| Crystal | Symmetry | Theory | Result |
|---|---|---|---|
| monoclinic AgInO5Se | C2/c, #15 | DFT-r2SCAN | Se 4p orbital occupancy per atom 1.4; band center ε_4p − E_VBM of occupied Se states -7.20 eV; O 2p orbital occupancy per atom 4.9; band center ε_2p − E_VBM of occupied O states -3.76 eV |
| hexagonal Ir3NpB2 | P6/mmm, #191 | DFT-r2SCAN | Np 6d orbital occupancy per atom 2.4; Np 6d-band center vs. EF (occupied states) -3.54 eV; Np 5f orbital occupancy per atom 4.1; Np 5f-band center vs. EF (occupied states) -0.98 eV; Ir 5d orbital occupancy per atom 7.8; Ir 5d-band center vs. EF (occupied states) -3.97 eV |